DFT results

* Sn<sub>2</sub>ZrS<sub>4</sub>Se<sub>2</sub> (No. 156): r2SCAN+D3(BJ) unit cell volume (Z = 1) 214.8 Å³
* Ba<sub>3</sub>CTe (No. 127): r2SCAN+rVV10 unit cell volume (Z = 2) 351.5 Å³, volume per atom 35.15 Å³
* GaIn<sub>2</sub>PAs<sub>2</sub> (No. 44): DFT (LDA) unit cell volume 300.5 Å³, number of atoms in the cell 12
* calcium gold antimonide Ca<sub>6</sub>Au<sub>5</sub>Sb (No. 71): DFT-r2SCAN unit cell volume 585.8 Å³, number of atoms in the cell 24
* scandium bismuth aluminum oxide ScBi<sub>2</sub>AlO<sub>6</sub> (No. 146): DFT (LDA) unit cell volume (hexagonal axes, Z = 3) 356.9 Å³
* GaTe4(NH2) (P1): HSE06+D3 unit cell volume (Z = 2) 354.4 Å³
* LaLu<sub>8</sub>Y<sub>7</sub>O<sub>32</sub> (No. 8): DFT-r2SCAN unit cell volume 1214 Å³, number of atoms in the cell 96, volume per atom 12.65 Å³
* Fe5CoNi2 (Cmm2): DFT-PBEsol unit cell volume 173.5 Å³, number of atoms in the cell 16
* potassium lanthanum gallium oxide KLa<sub>2</sub>GaO<sub>5</sub> (No. 140): DFT-r2SCAN unit cell volume (36 atoms) 545.8 Å³, volume per atom 15.16 Å³
* Sr2ZrPbO6 (Pmm2): SevenNet-l3i5 (machine-learned potential) unit cell volume 154.5 Å³, number of atoms in the cell 10, volume per atom 15.45 Å³
* Sr3Bi2Te6 (R-3m): HSE06+D3 unit cell volume (hexagonal axes, Z = 3) 1184 Å³
* SrAgBi (F-43m): TM unit cell volume (12 atoms) 356.6 Å³
* intermetallic Cs<sub>2</sub>K<sub>2</sub>ZnBi<sub>2</sub> (No. 166): DFT-HSE06 unit cell volume (hexagonal axes, Z = 3) 1064 Å³
* Pr3PS2 (Immm): DFT-r2SCAN unit cell volume 302.3 Å³, number of atoms in the cell 12
* barium palladium zinc arsenide Ba<sub>2</sub>Pd<sub>4</sub>ZnAs<sub>3</sub> (No. 115): DFT-r2SCAN unit cell volume (10 atoms) 209.0 Å³, volume per atom 20.90 Å³
* vanadium molybdenum oxide V<sub>2</sub>MoO<sub>8</sub> (No. 5): MACE-MPA-0 (machine-learned potential) unit cell volume 624.5 Å³, number of atoms in the cell 44, volume per atom 14.19 Å³
* Sc<sub>2</sub>BrCl<sub>2</sub> (No. 12): HSEsol unit cell volume 507.8 Å³, number of formula units Z 4
* barium indium telluride BaIn<sub>2</sub>Te<sub>4</sub> (No. 97): DFT-r2SCAN unit cell volume 540.5 Å³, number of formula units Z 2, volume per atom 38.61 Å³
* In<sub>2</sub>CuAsTe<sub>2</sub> (No. 119): DFT-r2SCAN unit cell volume 356.6 Å³, number of formula units Z 2, volume per atom 29.72 Å³
* chalcopyrite cadmium silicon diarsenide: MACE-MPA-0 (machine-learned potential) unit cell volume (Z = 4) 396.7 Å³
* dimagnesium silicate (No. 164): r2SCAN+D3(BJ)-ATM unit cell volume 144.5 Å³, number of atoms in the cell 14, volume per atom 10.32 Å³
* TaCo3Al2 (P4/mmm): DFT (LDA) unit cell volume 70.54 Å³, number of formula units Z 1
* yttrium sulfide Y<sub>3</sub>S<sub>4</sub> (No. 65): DFT-r2SCAN unit cell volume 336.6 Å³, number of atoms in the cell 14, volume per atom 24.04 Å³
* CdTiO3 (I4/mcm): MACE-MPA-0 (machine-learned potential) unit cell volume (20 atoms) 229.7 Å³, volume per atom 11.48 Å³